DFT results

Crystal	Symmetry	Method	Wavelength at the reflectance minimum [nm]	R at the reflectance dip [%]
Ta2NbRh3 intermetallic	P4/mmm, #123	r²SCAN	740	51